At the r2SCAN meta-GGA level, YNi2Si2 in I4/mmm shows a fraction of incident solar radiation absorbed by a flat surface of 42 %, a Q$_{LSP}$ (−ε′/ε″) at 633 nm of 0.13, a reflectance at 633 nm of 48 %, a visible light transmittance of a film 10 nm thick of 43 %, a polarization contrast in reflectance at 633 nm of 10 points and a principal plasma energy ratio ħω_p,mid/ħω_p,max of 0.78.

At the r2SCAN meta-GGA level, ScPd$_{2}$Ga in No. 225 shows a fraction of incident solar radiation absorbed by a flat surface of 40 %, a Q$_{LSP}$ (−ε′/ε″) at 633 nm of 0.81, a reflectance at 633 nm of 58 %, a visible light transmittance of a film 10 nm thick of 55 %, a polarization contrast in reflectance at 633 nm of 0 points and a principal plasma energy ratio ħω_p,mid/ħω_p,max of 1.

According to DFT (PBEsol), NbFeB$_{3}$ in No. 63 (wavelength: 450, thickness: 10) has a fraction of incident solar radiation absorbed by a flat surface of 42 %, a visible light transmittance of a film 10 nm thick of 17 %, a width of the photon-energy interval showing hyperbolic behaviour of 0.00 eV and a polarization contrast in reflectance at 450 nm of 6 points.

According to r2SCAN meta-GGA, ZrPtSb in F-43m has a fraction of incident solar radiation absorbed by a flat surface of 57 %, a Q$_{LSP}$ (−ε′/ε″) at 633 nm of 0.00, a reflectance at 633 nm of 31 % and a visible light transmittance of a film 10 nm thick of 40 %.

According to r²SCAN+rVV10, In$_{2}$Te in No. 164 has a fraction of incident solar radiation absorbed by a flat surface of 61 %, a Q$_{LSP}$ (−ε′/ε″) at 633 nm of 0.00, a reflectance at 633 nm of 30 %, a visible light transmittance of a film 10 nm thick of 37 % and a polarization contrast in reflectance at 633 nm of 22 points.

According to r2SCAN meta-GGA, Pt3Ga7 in Im-3m has a fraction of incident solar radiation absorbed by a flat surface of 41 %, a Q$_{LSP}$ (−ε′/ε″) at 633 nm of 0.03, a reflectance at 633 nm of 56 %, a visible light transmittance of a film 10 nm thick of 21 %, a polarization contrast in reflectance at 633 nm of 0 points and a principal plasma energy ratio ħω_p,mid/ħω_p,max of 1.

At the r2SCAN meta-GGA level, ScHfTi$_{2}$N$_{4}$ in No. 194 shows a fraction of incident solar radiation absorbed by a flat surface of 43 %, a Q$_{LSP}$ (−ε′/ε″) at 633 nm of 0.95, a reflectance at 633 nm of 65 %, a polarization contrast in reflectance at 633 nm of 16 points and a principal plasma energy ratio ħω_p,mid/ħω_p,max of 0.85.

According to r²SCAN+rVV10, Ta$_{4}$WTe$_{2}$ in No. 139 has a fraction of incident solar radiation absorbed by a flat surface of 47 %, a Q$_{LSP}$ (−ε′/ε″) at 633 nm of 0.00, a reflectance at 633 nm of 53 % and a polarization contrast in reflectance at 633 nm of 9 points.